First-principles data

With r2SCAN, we obtain for a beta-tantalum(110) slab (space group P4$_2$/mnm, #136) a γ$_{surf}$ of 2.77 J/m^2. When Ta (bcc, Im-3m) is measured, the mean surface energy is 2.9 J/m² (value for 0 K).
Calculations on ZrVS2 (space group Pmma) with r2SCAN yield a ΔE$_f$ of -1.41 eV/atom.
Calculations on Al1 As1 O6 V1 (space group P4$_2$nm, #102) with r²SCAN+U and HSE06 (remark: signs depend on the cell's orientation) yield a piezoelectric charge constant (d$_{15}$) of -2.0 pC/N, a piezoelectric charge constant (d$_{31}$) of -0.4 pC/N and a piezoelectric charge constant (d$_{33}$) of 0.8 pC/N.
Calculations on Pd1 Sn3 Sr1 (space group I4mm, #107) with WC yield a density of states within about 0.2 eV of the Fermi energy of 0.353 states/eV per atom.
With r2SCAN, we obtain for vacancy-mediated Cl diffusion on the Te sublattice in zinc-blende ZnTe (space group F$\bar{4}$3m, #216) (+3 charge state) (remark: The guest and the vacancy have formal charges of one sign, so they may repel, and be kept together only by the definition; The lowest form's or the saddle's largest moves, in the smaller cell and then in HSE06, add up to over 0.8 Å, so HSE06's value is less sure) a 3D migration energy barrier E$_m$ of 1.42 eV and a maximum E$_{saddle}$ among steps that move the dopant of 0.48 eV.
With r2SCAN, we obtain for Cl1 Lu1 O3 Ti1 (space group C2/m, #12) (T/K = 300) a phonon thermal conductivity in the a direction inside one 100 nm grain of 2.6 W/m-K, a b-axis lattice thermal conductivity of a single 100 nm grain of 4.5 W/m-K and a κ$_L$ along c in a single 100 nm grain of 1.6 W/m-K.
With PBEsol, we obtain for Cu1 Ge1 Mn2 (space group P4/mmm, #123) (90° spin spiral) a largest on-site spin moment of 2.512 Bohr magnetons and an energy relative to the solution from a ferromagnetic initial guess of 62.68 meV per Mn atom.
With r2SCAN, we obtain for Mg3 Si2 Y4 (space group Amm2, #38) a ΔE$_f$ of -0.35 eV/atom.
With r²SCAN with HSE06 band edges, we obtain for CaMg2 on AlGaN2(10-10) (remark: this method failed its lab check) a barrier height Φ$_{Bn}$ of 1.80 eV and a barrier height Φ$_{Bp}$ of 2.38 eV.
Calculations on chalcopyrite ZnSiSb$_2$ with HSE06+D3 yield a calculated E$_g$ of 1.19 eV.
With r²SCAN+rVV10, we obtain for C$_3$H$_4$N$_2$O$_2$ (space group C2/c, #15) a hole effective mass along b of 3.1 m₀, a hole effective mass at 9 degrees from the crystallographic a direction of 4.5 m₀ and a hole effective mass m$_h$* at 9° from the (001) normal of 17 m₀.
With HSE06, we obtain for a thin (110)-oriented layer of Al3 Mg1 Ru2 (film thickness ~9 Å, plane indexed on the ordered lattice, Ga replacing the outermost Al atoms) a calculated E$_g$ of 0.00 eV.
Calculations on NdAgPb (space group P63mc) with HSE06 yield a S$_a$ (undoped, 300 K) of -15 μV/K, a S$_a$ (undoped, 600 K) of -22 μV/K, a S$_a$ (undoped, 900 K) of -23 μV/K, an intrinsic c-axis thermopower at 300 K of -27 μV/K, an intrinsic c-axis thermopower at 600 K of -46 μV/K and an intrinsic c-axis thermopower at 900 K of -54 μV/K.
Calculations on Ce2 I2 P1 (space group P$\bar{3}$m1, #164) with HSE06 yield a calculated E$_g$ of 0.00 eV.
With r²SCAN+U, we obtain for Fe2 O9 Pd1 Sr3 (space group P$\bar{3}$m1, #164) a reflectivity (450 nm) of 31 %, a reflectivity (550 nm) of 37 %, a reflectivity (633 nm) of 27 % and a reflectivity (650 nm) of 25 %.
With r2SCAN, we obtain for an Au4 Ca2 Pd3(111) slab (space group Fmmm, #69) a γ$_{surf}$ of 1.12 J/m^2.